Calculated properties

PbZn2O4 in Fd-3m was studied in DFT-r2SCAN, where its B_0 equals 156 GPa.
stishovite (SiO2) was studied in DFT-r2SCAN, where its B_0 equals 310 GPa. When it is measured, the bulk modulus is 305 GPa (stishovite).